Calculated properties

formula & space group & system & method & phonon frequency at which cumulative κ_lat reaches 50% of the total [cm-1] & phonon frequency at which cumulative κ_lat reaches 90% of the total [cm-1] \\
\hline
hexagonal K2ReH9 & No. 189 & absolute temperature 300 K & r2SCAN & 31 & 66 \\
rhombohedral GdZnPO & No. 166 & absolute temperature 600 K & r2SCAN & 50 & 118 \\
rhombohedral KZn2(BO3)Br2 & No. 155 & absolute temperature 300 K & r2SCAN & 49 & 150 \\
monoclinic Mg2MnIn3S8 & No. 12 & absolute temperature 300 K & r2SCAN & 38 & 106 \\
Sr2ZnAs2 & Ibam & at 600 K & r2SCAN+rVV10 & 44 & 123 \\
orthorhombic YAlGeO5 & No. 55 & absolute temperature 300 K & r2SCAN & 85 & 270 \\
FeAl(BO3)2 & R-3 & at 600 K & r2SCAN+U & 141 & 361 \\
trigonal Ca2MgS3 & No. 164 & absolute temperature 600 K & r2SCAN & 120 & 233 \\
tetragonal BiNiTaO6 & No. 102 & absolute temperature 600 K & r2SCAN+U & 61 & 208 \\
MoSBr & F-43m & at 600 K & r2SCAN & 52 & 88 \\
tetragonal Fe3VSe4 & No. 81 & absolute temperature 300 K & r2SCAN & 35 & 73 \\
tetragonal CuMg2GaS4 & No. 121 & absolute temperature 300 K & r2SCAN & 42 & 132 \\
RbLaW2O8 & C2/m & at 600 K & r2SCAN & 46 & 389 \\
double perovskite Dy2NiMnO6 & - & absolute temperature 600 K & r2SCAN+U & 59 & 216 \\
triclinic RbH3P2O6 & No. 2 & absolute temperature 300 K & r2SCAN & 42 & 400 \\
fergusonite-type EuTaO4 & - & absolute temperature 300 K & r2SCAN & 65 & 284 \\
monoclinic GdB3O6 & No. 15 & absolute temperature 600 K & r2SCAN & 246 & 862 \\
olivine-type BeAl2O4 & - & absolute temperature 600 K & r2SCAN & 175 & 402 \\
α-Ta & - & absolute temperature 600 K & r2SCAN & 105 & 140 \\
rhombohedral NaHoSe2 & No. 166 & absolute temperature 300 K & r2SCAN+rVV10 & 66 & 141 \\
trigonal K3ScSb2O6 & No. 164 & absolute temperature 300 K & r2SCAN & 64 & 177 \\
tetragonal NiMnTeO6 & No. 102 & absolute temperature 300 K & r2SCAN+U & 93 & 179 \\
orthorhombic ZnSiAsP & No. 24 & absolute temperature 300 K & r2SCAN & 49 & 89 \\
rhombohedral MgPtSc2O6 & No. 148 & absolute temperature 300 K & r2SCAN & 76 & 227 \\